Calculated properties

ScZr2Rh3 [P4/mmm] / r2SCAN / bulk resistivity times mean free path along the axis where the product is largest: 8.76 ×10⁻¹⁶ Ω m²